Simulation summary

formula & symmetry & system & theory & remark & result \\
\hline
La3ZnO & Imma & - & r2SCAN+rVV10 & - & NN La–O separation 2.52 Å; NN La–Zn separation 3.06 Å \\
BaPdInSi2 & I4mm & - & SevenNet-l3i5 (machine-learned potential) & - & V/N 22.5 Å³ per atom \\
Sr3Pt8In & R3m & - & DFT-r2SCAN & - & rigidity modulus 52.4 GPa; tensile modulus 140 GPa; Poisson coefficient 0.33; calculated density 13.8 g cm⁻³; bulk modulus under hydrostatic loading 138 GPa; universal anisotropy index (5G_V/G_R + K_V/K_R − 6) 0.12 \\
CaVRh2 & P4/mmm & - & DFT-r2SCAN & - & T_Curie 141 K; T_ord (mean field) 156 K; Θ_CW 156 K; magnon energy bandwidth 147 meV \\
Nb2NiB3 & Fmmm & - & DFT-r2SCAN & - & colour parameter L* 76; CIELAB a* 0.00; CIELAB b* 1; CIELAB chroma C* 1 \\
Pd8Cu2Ge & C2/m & - & DFT-r2SCAN & - & bulk modulus B 172 GPa \\
MgAg2SnS4 & I222 & - & DFT-r2SCAN & - & effective mass of electrons 0.39 m₀ \\
LuTiO3 & Cc & - & r2SCAN+U & - & formation enthalpy -3.52 eV/atom \\
Y2Rh5Ga4 & Fmmm & - & DFT-r2SCAN & - & reflectance at 450 nm 52 %; reflectance at 550 nm 56 %; reflectance at 633 nm 60 %; reflectance at 650 nm 60 % \\
ScCu5Ga7 & Imm2 & (101) surface & DFT-r2SCAN & - & specific surface energy 1.03 J m-2 \\
pyrite-type MgTe2 & Pa-3 & free holes & r2SCAN + SOC & - & highest power factor normalised by the relaxation time at 300 K 21 ×10¹⁰ W/(m K² s); highest power factor normalised by the relaxation time at 600 K 43 ×10¹⁰ W/(m K² s); highest power factor normalised by the relaxation time at 900 K 57 ×10¹⁰ W/(m K² s) \\
Ca2HfBiO6 & C2/m & - & optPBE-vdW & doubtful: the average over energy may be far from the value at the Fermi level itself, and can even change the other way & DOS near E_F (about ±0.4 eV) 0.216 states/eV per atom \\
Al4PAs3 & Amm2 & at 2 GPa & DFT-r2SCAN & - & V/N 21.7 Å³ per atom \\
Sn3HgS4 & Cmmm & - & DFT-r2SCAN & without LO-TO splitting & top zone-centre optical mode 230 cm⁻¹ \\
Zn2I5Cl(11-2) surface & C2/c & - & DFT-r2SCAN & - & specific surface energy 0.10 J m-2 \\
Ca2YbNbO6 & Pc & - & DFT-r2SCAN & - & E_above_hull 36 meV atom⁻¹; cohesive energy E_c 6.23 eV/atom; calculated density 5.67 g cm⁻³; formation energy with SOC -3.276 eV/atom \\